DFT results

crystal & space group & theory & result \\
\hline
Ga2AlNAs2 & P-3m1 & PET-OMAD-S (machine-learned potential) & unit cell volume 91.78 Å³; number of formula units Z 1 \\
B2 CsCl & - & r2SCAN+rVV10, at 300 K with vibrations & unit cell volume (Z = 1) 70.64 Å³ \\
BaSr$_{3}$Mg$_{2}$P$_{4}$ & Cm & mBEEF & unit cell volume 558.6 Å³; number of formula units Z 2 \\
Sc3Cu2Ga & P-3m1 & DFT (r2SCAN) & volume of the unit cell (Z = 1) 105.2 Å³ \\
CaCuP & P6$_{3}$/mmc & rev-vdW-DF2 & unit-cell volume (6 atoms) 109.5 Å³ \\
Ca$_{2}$ZnN$_{2}$ & I4/mmm & DFT-PBEsol & unit cell volume (10 atoms) 156.1 Å³; volume per atom 15.61 Å³ \\
ScGaAl$_{6}$N$_{8}$ & C2/m & PET-OMat-S (machine-learned potential) & volume of the conventional unit cell 289.1 Å³; number of formula units Z 2 \\
SrCu$_{6}$Sb$_{4}$ & P$\bar{6}$ & DFT (r2SCAN) & cell volume (11 atoms) 207.5 Å³ \\
BeAl$_{2}$S$_{4}$ & I$\bar{4}$2m & DFT (r2SCAN) & unit cell volume 269.1 Å³; number of formula units Z 2 \\
LiMnTiI6 & R3 & r2SCAN+U+rVV10 & unit cell volume (hexagonal axes, 27 atoms) 901.5 Å³ \\
CsRbZn$_{2}$Bi$_{2}$ & P$\bar{3}$m1 & DFT (r2SCAN) & cell volume V 226.7 Å³; number of formula units Z 1; volume per atom 37.78 Å³ \\
Ba$_{3}$La$_{4}$O$_{9}$ & R$\bar{3}$ & DFT (r2SCAN) & cell volume (hexagonal axes) 956.0 Å³; number of atoms in the cell 48; volume per atom 19.92 Å³ \\